[r2SCAN+U] MgZn₄VO₆ [C2/m]: density ρ = 6.14 g/cm³, energy above the convex hull of competing phases = 123 meV/atom
[r2SCAN shifted to the HSE06 gap] NaAc(CO₃)₂ [Pmc2₁]: long-wavelength refractive index = 1.66, high-frequency dielectric constant = 2.76, real part of the complex refractive index at 589 nm = 1.68, double refraction at long wavelengths = 0.125, 589 nm birefringence = 0.132, Abbe number (ν_d) = 65
[r2SCAN+rVV10] amorphous Zr58Hf27La15 oxide (remark: a learned potential made the glass): harmonic c_V at 500 K = 0.430 kJ/(kg K), harmonic c_V at 600 K = 0.443 kJ/(kg K)
[AM05] Pt₂PdAu₉ [P4/mmm], zinc-on-gold substitution (Zn_Au) (site 2 of 4), 1 in every 18 substituted: density of states within about 0.4 eV of the Fermi energy = 0.388 states/eV per atom
[r2SCAN meta-GGA] ZrAuZn11 [C2/m]: mean Bader charge on zirconium atoms = 1.46 e, mean Bader charge on gold atoms = -1.08 e, mean Bader charge on zinc atoms = -0.04 e
[r2SCAN+U] LiMnCrF₆ [P3̄1c]: ab-plane effective electron mass = 23 m_e, effective electron mass in the c direction = 19 m_e
[r2SCAN meta-GGA] La₃O₃Se [R3̄]: ΔE_hull = 24 meV/atom, cohesive energy per atom = 6.54 eV atom⁻¹, density ρ = 5.88 g/cm³
[r2SCAN shifted to the HSE06 gap] Na2Sc2TiS6 [C2/m]: refractive index at 589 nm normal to the ab plane = 2.53, a-axis refractive index at 589 nm = 3.15, real part of the refractive index for E ∥ b at 589 nm = 3.19